ScTiRh4Al2 (P4/mmm, no. 123) by r2SCAN → bulk elastic modulus 196 GPa
Hf5Sn2C3 (R-3m, no. 166) by r2SCAN → bulk elastic modulus 162 GPa
ScZr2Fe9 (R-3m, no. 166) by r2SCAN → bulk elastic modulus 143 GPa
Zn2Ge2AsP3 (C2) by r2SCAN → bulk elastic modulus 81 GPa